tetragonal Zn<sub>4</sub>Pt<sub>2</sub>Ba in I4/mmm, #139 by HSE06 hybrid DFT -> enthalpy of formation -0.43 eV per atom
tetragonal diiron arsenide (Fe<sub>2</sub>As) in P4/nmm, #129 by r2SCAN+D3 -> enthalpy of formation -0.05 eV per atom
tetragonal In<sub>2</sub>SeBr<sub>6</sub> in I4/m, #87 by r2SCAN+rVV10 (remark: doubtful: it includes the strain energy of another functional's geometry) -> enthalpy of formation -0.63 eV per atom
Fe2Mn2Al in R-3m by r2SCAN meta-GGA -> enthalpy of formation -0.08 eV per atom